First-principles data

Compound & Space group & System & Functional & Remark & Result & measured \\
\hline
Dy2Ti2O7 & Fd-3m & - & r2SCAN meta-GGA & - & static dielectric constant ε$_{0}$ 222 & - \\
F$_{2}$OTh & No. 12 & - & r2SCAN meta-GGA & - & theoretical density 8.58 g/cc; energy relative to competing phases 48 meV atom⁻¹; E$_{coh}$ per atom 6.94 eV per atom & F2OTh (phase not stated): density = 9.1 g/cm³ \\
BiSeI & Pnma & - & PBEsol+D3 & doubtful & m$_{h}$* (harmonic average over directions) 0.504 m₀ & - \\
CoAl & P4/mmm & on the lattice of TaAl & DFT (PBEsol) & - & density of electronic states g(E) within roughly 0.2 eV on either side of the Fermi level 1.753 states/eV per atom; average Fermi velocity 2.099 10⁵ m/s; spin polarisation near the Fermi level -69.02 %; max. atomic spin moment m$_{s}$ 1.014 Bohr magnetons; orientationally averaged unscreened plasma frequency 4.865 eV; ω$_{p}$ (basal plane) 4.329 eV & - \\
InLi$_{2}$Mg$_{2}$ & No. 87 & - & r2SCAN meta-GGA & - & hyperbolic window width ΔE 0.00 eV; chroma 2; CIELAB lightness 90; red–green coordinate a* -1; CIELAB b* 1; lowest plasma energy E$_{p}$ over electric-field directions 4.74 eV & - \\
LiLaMg2 & Cmcm & - & r2SCAN meta-GGA & - & net spin moment 0.0 Bohr magnetons per atom & - \\
Ni (001) & - & film 5.2 angstroms in thickness & DFT (PBEsol) & - & density of electronic states g(E) within roughly 0.2 eV on either side of the Fermi level 1.626 states/eV per atom; spin polarisation near the Fermi level -79.33 %; max. atomic spin moment m$_{s}$ 0.797 Bohr magnetons & - \\
LuAuGe & P63mc & +4.5% biaxial strain in the (0001) plane, other dimensions held & DFT (PBE) & - & density of electronic states g(E) within roughly 0.2 eV on either side of the Fermi level 0.155 states/eV per atom & - \\
CsPaSe$_{3}$ & No. 63 & - & r2SCAN+rVV10 & - & average volume per atom 33 Å^3/atom & - \\
CuZnSeBr & P3m1 & - & r2SCAN meta-GGA & - & ΔH$_{f}$ -0.6 eV per atom & - \\
3R-WSe2 & R3m & - & r2SCAN+rVV10 & - & theoretical density 9.13 g/cc; energy relative to competing phases -612 meV atom⁻¹; E$_{coh}$ per atom 5.21 eV per atom & WSe2 (P63/mmc): cohesive energy = 5.13 eV per atom (heats of formation); WSe2 (hexagonal, P63/mmc): density = 9 g/cm³ \\
InNiSn (01$\bar{1}$2) & No. 166 & - & PET-MAD (on structures that it relaxed, not DFT) & - & MLIP activation barrier E$_{a}$ for H$_{2}$ dissociation from the gas phase at MLIP-optimized geometries 0.39 eV & - \\
O$_{6}$P$_{2}$V & No. 122 & - & r2SCAN+U & - & theoretical density 2.61 g/cc & - \\
Hf$_{2}$LiN$_{4}$Ti & No. 119 & - & PBEsol, Reuss's bound at 300 K & - & PBEsol-calculated K$_{Reuss}$ at 300 K 228 GPa & - \\
PdSbTe & No. 198 & - & r2SCAN meta-GGA & - & solar absorptance of a flat surface 43 %; LSPR quality factor −ε′/ε″ (λ = 300 nm) 0.54; reflectivity at 300 nm 55 %; visible light transmittance of a film 10 nm thick 20 %; polarised reflectance contrast ΔR at 300 nm 0 points & - \\
InAs with 47% GaAs, doped with 10^16.1 cm⁻³ Zn, grown at 750 °C with anion share 0.75 and 10^−1 bar of hydrogen, annealed at 400 °C & - & - & VASP (PBEsol) & - & log10 p (cm^-3) 18.05; acceptor ionization energy 0.0181 eV; solid solubility as log10(atoms/cm³) 20.66; supersaturation in energy terms -1.40 eV & - \\